Simulation summary

Within PBEsol+DMFT, PtNi3Ge2 (P4mm) is found to have a γ of 3.522 mJ/(mol K²).
Ir1 Ni1 (No. 123) was studied in PBEsol+DMFT, where its γ equals 5.998 mJ/(mol K²).
Within PBEsol+DMFT, Al1 Nb6 Sb1 (No. 200) (lattice parameters set to Nb6WAl values) is found to have a γ of 35.912 mJ/(mol K²).
The (11-20) surface of NiCu3Al (R3m) (5.2 Å film) was studied in PBEsol+DMFT, where its γ equals 12.445 mJ/(mol K²).
Co1 Ge4 Pd1 Pt2 (No. 6) was studied in PBEsol+DMFT, where its γ equals 7.360 mJ/(mol K²).
Nb1 W1 (No. 129) was studied in PBEsol+DMFT, where its γ equals 2.882 mJ/(mol K²).